DFT results

When the (011) orthorhombic FeZn2 surface [Cmcm] is calculated with r2SCAN (remark: perhaps lowered by a distortion), the γ_surf is 1.39 J m⁻².
We ran PET-MAD-S 1.6 (machine-learned potential) on rhombohedral CuAuSn [R-3m] (remark: without LO-TO splitting) and found that its highest phonon wavenumber at q = 0 (without LO–TO splitting) is 192 cm⁻¹.
We ran r2SCAN on cubic WMoCr2 [Fm-3m] and found that its W local moment is -0.22 μ_B, its Mo local moment is -0.26 μ_B and its Cr local moment is 0.44 μ_B.
We ran HSE06 on tetragonal Ag4Ni4Bi [I4/mmm] (in the Ag4Cd4Bi lattice) and found that its magnetic moment is 0.46 Bohr magnetons per atom.